Computed values

r2SCAN+rVV10 predicts that Cm2TeS2 (space group P-3m1) has a ΔHf of -2.05 eV atom⁻¹.
r2SCAN + spin-orbit coupling predicts that holes in KSnSb (space group P63mc) (remark: The undoped crystal's own electrons and holes change the coefficient by 10 μV/K or more up to 10¹⁸ per cm³ at 600 K and up to 10¹⁹ at 900 K, and the second set's often at heavier doping and lower temperature too. Those values, of which some even have their sign reversed, hang on the gap, and on giving electrons and holes the same relaxation time. r2SCAN usually makes a gap too narrow. HSE06 gives these bands a gap of 0.64 eV) has a maximum PF/τ at 300 K with a Seebeck coefficient of at least 100 μV/K in magnitude of 3.0 ×10¹⁰ W/(m K² s).
r2SCAN meta-GGA predicts that Ru2CuZn (space group P4mm) has a maximum ρλ over the transport axes of 29.9 ×10⁻¹⁶ Ω m².
HSE06 hybrid DFT predicts that Sr2GeSe2S2 (space group Ama2) has a calculated min. direct gap of 3.21 eV and a calculated E_gap with SO coupling of 3.15 eV.
r2SCAN meta-GGA gives Li₂La₃AmSb₂O₁₂ (space group No. 1) a density of states effective mass for electrons of 7.6 m₀, a CB effective density of states at 300 K of 5.3e+20 per cm³, an energy separation to the next conduction band of the same spin of 2.60 eV, an energy separation to the opposite-spin conduction band minimum of 2.41 eV, a mh* (DOS) of 16 m₀ and a valence band effective density of states Nv at 300 K of 1.7e+21 per cm³.
HSE06 hybrid DFT predicts that K₄ThMo₄O₁₆ (space group No. 88) has a calculated min. direct gap of 5.57 eV, a calculated E_gap with SO coupling of 5.54 eV and a calculated lowest direct energy gap with spin–orbit effects of 5.54 eV.
r2SCAN meta-GGA predicts that Mg₆In₂Ga (space group No. 12) has an unscreened plasma frequency of 6.48 eV, an rms Fermi velocity ⟨v_F²⟩^(1/2) of 9.39 ×10⁵ m/s, a ρλ of 11.7 ×10⁻¹⁶ Ω m², a ħω_p,min of 5.72 eV, an ωp,max of 6.88 eV and an electrical resistivity times electron mean free path (ρ·λ) for transport along the best axis of 10.6 ×10⁻¹⁶ Ω m².
HSE06 hybrid DFT predicts that C replacing As in luzonite-type In₀.₇₅Ga₀.₂₅As (space group No. 215) has a (0/-) CTL above the VBM of 0.03 eV and a (0/-) CTL below the CBM of 0.55 eV.
r2SCAN meta-GGA predicts that V3NiP4 (space group Pm) has an unscreened plasma frequency of 1.81 eV, an rms Fermi velocity ⟨v_F²⟩^(1/2) of 2.24 ×10⁵ m/s, a ρλ of 35.6 ×10⁻¹⁶ Ω m², a ħω_p,min of 1.68 eV, an ωp,max of 1.98 eV and an electrical resistivity times electron mean free path (ρ·λ) for transport along the best axis of 31.4 ×10⁻¹⁶ Ω m².
G0W0+BSE gives Sc₂Si₄O₁₁ (space group No. 2) (-0.8% uniaxial strain parallel to [100]) an Eb (lowest direct exciton) of 1.711 eV, an optical gap (lowest bright exciton) of 6.316 eV and a refractive index at 589 nm including excitonic effects of 1.621.
r2SCAN with HSE06 band edges gives antisite Zn on the Mg sublattice in ordered Mg₀.₇₅Zn₀.₂₅S (space group No. 215) a number of unpaired electrons in the +1 charge state of 1 and a number of unpaired electrons in the 0 charge state of 0.00.
RPA on RPBE's orbitals, for r2SCAN's lowest face predicts that Zr3Zn (space group I4/mmm) has a γ_RPA of 1.81 J m⁻².
r2SCAN meta-GGA predicts that Rb₂Eu(CO₃)₂ (space group No. 166) has an O quadrupolar coupling constant CQ (absolute value) of 7.58 MHz and a highest NQR transition frequency for O of 2.01 MHz.
r2SCAN meta-GGA gives Cu₃Sn₄ (space group No. 166) an elastic modulus c11 of 118 GPa, an elastic modulus c12 of 69.7 GPa, an elastic modulus c13 of 55.1 GPa, an elastic modulus c33 of 132 GPa, an elastic modulus c44 of 34.9 GPa and an elastic modulus c14 of -1.9 GPa.
r2SCAN+U predicts that RbCoAsO₄ (space group No. 148) has an energy above the hull (EAH) of 0.0 meV atom⁻¹ and a volumetric mass density of 4.26 g/cc.
r2SCAN meta-GGA predicts that Sc4Cu3Ga16 (space group P4/mmm) has a cell volume per atom of 16.7 Å3/atom.
r2SCAN meta-GGA predicts that Ru₂TaIn (space group No. 123) has a density of states at the Fermi level of 0.27 per eV per atom.
r2SCAN meta-GGA gives La₂(SeO₃)₃ (lanthanum(III) selenite) (space group No. 62) a principal EFG component Vzz at the La site of 7.07 ×10²¹ V/m², a quadrupole asymmetry parameter for lanthanum of 0.63, a La quadrupolar coupling constant CQ (absolute value) of 35.2 MHz and a highest NQR transition frequency for La of 7.23 MHz.
r2SCAN meta-GGA gives ThTiPt₄Al₂ (space group No. 166) an unscreened plasma frequency of 2.31 eV, an rms Fermi velocity ⟨v_F²⟩^(1/2) of 3.25 ×10⁵ m/s, a ρλ of 32.8 ×10⁻¹⁶ Ω m², a ħω_p,min of 1.53 eV, an ωp,max of 2.61 eV and an electrical resistivity times electron mean free path (ρ·λ) for transport along the best axis of 25.8 ×10⁻¹⁶ Ω m².
r2SCAN meta-GGA predicts that Cs3NdAs2O6 (space group P-3m1) has a me* in the ab plane of 1.1 m₀ and an effective electron mass in the c direction of 11 m₀.
PET-OMAD-S (machine-learned potential) predicts that Au₂AgIn₂Sn (space group No. 115) ((001) plane strained biaxially by -1.5%) has a wavenumber of the lowest-lying optical phonon at the Brillouin zone centre (negative if imaginary) of 36.36 cm^-1.
r2SCAN+rVV10 gives Cs₅CuO₂Se (space group No. 123) a Cu–O nearest-neighbor distance of 1.78 Å, a Cs–O nearest-neighbor distance of 2.90 Å and a Cs–Se nearest-neighbor distance of 3.81 Å.
r2SCAN+rVV10 gives PbBi₁₅Mg₈Te₃₂ (space group No. 8) an elastic shear modulus of 18 GPa and a modulus of elasticity in tension of 46 GPa.
r2SCAN meta-GGA gives ordered Ta₀.₅Nb₀.₅Al (space group No. 123) an Al–Al nearest-neighbor distance of 2.82 Å and a Ta–Nb nearest-neighbor distance of 2.82 Å.
r2SCAN meta-GGA gives the Ge–F complex (Ge_Y–F_O) in cubic yttrium sesquioxide a lowest energy found relative to the nearest-neighbour configuration for defects 4.97 Å apart in charge state +2 of 0.56 eV and a lowest energy found relative to the nearest-neighbour configuration for defects 5.23 Å apart in charge state +2 of 0.36 eV.
r2SCAN+rVV10 predicts that KTlHgSnTe₄ (space group No. 23) has an energy above the hull (EAH) of 0.0 meV atom⁻¹, an atomisation energy per atom of 2.69 eV atom⁻¹, a volumetric mass density of 6.78 g/cc and a DFT+SOC formation energy of -0.483 eV atom⁻¹.
r2SCAN+rVV10 gives C₁₄H₁₀ClNO₃S (space group No. 2) an energy above the hull (EAH) of 288 meV atom⁻¹, an atomisation energy per atom of 5.14 eV atom⁻¹ and a volumetric mass density of 1.64 g/cc.
r2SCAN meta-GGA predicts that In₂SnO₅ (space group No. 58) has a cell volume per atom of 16.4 Å3/atom.
r2SCAN+SOC predicts that TaW₂Mo(110) (space group No. 225) (thickness t = 6.7 Å) has a workfunction of 4.77 eV.
r2SCAN meta-GGA predicts that TiVFe6 (space group P4/mmm) has a compression modulus of 147 GPa.
r2SCAN meta-GGA gives Ti7Ge (space group C2/m) (no spin) a volumetric mass density of 5.06 g/cc, an atomisation energy per atom of 4.75 eV atom⁻¹ and a DOS at the Fermi level of 0.969 per eV per atom.
r2SCAN+D4 gives Ga replacing Zn in Na₂CaZn₂O₄ (space group No. 12) (1 in every 6 substituted) a calculated width of the largest electronic gap close to EF of 2.232 eV and a calculated highest occupied to lowest unoccupied eigenvalue gap of 0.000 eV.